ordered In$_{0.5}$Ga$_{0.5}$S (R3m), -1% biaxial strain in the (0001) plane; rev-vdW-DF2; energy relative to the unstrained cell 1.617 meV/atom; mean in-plane stress, positive in tension -1.088 GPa
Ga$_2$InAsSb$_2$ (Imm2), +4.5% uniaxial strain along [001], other dimensions held; DFT-PBEsol; energy relative to the unstrained cell 13.87 meV/atom; uniaxial stress, positive in tension 3.392 GPa
Cu2HgZrSe2Te2 (Fmm2), +2% biaxial strain in the (100) plane; DFT-PBEsol; energy relative to the unstrained cell 5.314 meV/atom; mean in-plane stress, positive in tension 1.619 GPa
chalcostibite CuSbS2 (Pnma), +3% uniaxial strain along [100]; DFT-PBEsol; energy relative to the unstrained cell 5.268 meV/atom; uniaxial stress, positive in tension 2.785 GPa
Ag$_2$ZrCl$_6$ (R$\bar{3}$), +2% biaxial strain in the (0001) plane, other dimensions held; r2SCAN+D3(BJ); energy relative to the unstrained cell 2.784 meV/atom; mean in-plane stress, positive in tension 0.842 GPa
BaSbAs (P2$_1$/m), -1% uniaxial strain along [001]; MACE-MPA-0 (machine-learned potential); energy relative to the unstrained cell 0.480 meV/atom; uniaxial stress, positive in tension -0.443 GPa
TiAu$_4$ (I4/m), +1.6% biaxial strain in the (110) plane; EAM (force field); energy relative to the unstrained cell 2.563 meV/atom; mean in-plane stress, positive in tension 1.387 GPa
Ni$_2$Ga$_2$Sn (P$\bar{3}$m1), -1.5% biaxial strain in the (0001) plane; r2SCAN-L (remark: doubtful); energy relative to the unstrained cell 5.921 meV/atom
NaLuPo$_2$ (R$\bar{3}$m), +0.8% uniaxial strain along [11-20]; DFT-PBEsol; energy relative to the unstrained cell 0.314 meV/atom; uniaxial stress, positive in tension 0.396 GPa
ordered AlAs$_{0.5}$Sb$_{0.5}$ (I$\bar{4}$2d), +2.4% biaxial strain in the (001) plane, other dimensions held; PET-MAD-S 1.6 (machine-learned potential); energy relative to the unstrained cell 11.74 meV/atom; mean in-plane stress, positive in tension 2.884 GPa
Mo$_2$GaC MAX phase, +4.5% shear strain between [1-100] and [11-20]; PET-OMAD-S (machine-learned potential); energy relative to the unstrained cell 5.877 meV/atom; shear stress 3.322 GPa
Li$_3$PSe$_4$ (Pmn2$_1$), -1.6% biaxial strain in the (010) plane; DFT-PBEsol; energy relative to the unstrained cell 1.246 meV/atom; mean in-plane stress, positive in tension -0.549 GPa